Computed values

r2SCAN gives Pd16S7 in I-43m a λ_dip (reflectance) of 400 nm and a reflectance at the dip minimum of 36 %.
r2SCAN predicts that Pt4Ni3W in I4/mmm has a W 5d contribution to N(EF) in states per eV per W atom of 0.79, a Ni 3d contribution to N(EF) in states per eV per Ni atom of 1.42 and a Pt 5d contribution to N(EF) in states per eV per Pt atom of 0.55.
r2SCAN shifted to the HSE06 gap predicts that BaPa(PO4)2 in C2/c has a n∞ of 1.74, a high-frequency dielectric constant ε∞ of 3.02, a refractive index n (λ = 589 nm) of 1.76, a Δn (long-wavelength limit) of 0.027, a refractive-index anisotropy at 589 nm of 0.029 and an Abbe no. of 62.
r2SCAN predicts that Pd6DyNaO8 in Pm-3 (temperature: 300 K) has a 50% thermal conductivity accumulation frequency at 100 nm grain size of 73 1/cm and a 90% thermal conductivity accumulation frequency at 100 nm grain size of 208 1/cm.